DFT results

Li2IrSn (F-43m)
functional: PBEsol with the coupling to phonons
Sommerfeld coefficient γ: 4.82 mJ/(mol K²)